{"formula": "AuCaInMg", "sg": "Cmc21", "xc": "GGA-PBEsol", "volume of the unit cell (Z = 4) [Å³]": 366.8}